First-principles data

When a disordered solid solution of LuCr$_{0.25}$Ni$_{0.75}$O$_3$ in P2$_1$/c, No. 14 is calculated with r2SCAN+U, the average Ni–O nearest-neighbor distance is 1.99 Å and the average Cr–O nearest-neighbor distance is 1.92 Å.
When a disordered solid solution of SrY$_{0.25}$In$_{1.75}$O$_4$ in Pnma, No. 62 is calculated with r²SCAN, the average In–O nearest-neighbor distance is 2.21 Å and the average Y–O nearest-neighbor distance is 2.27 Å.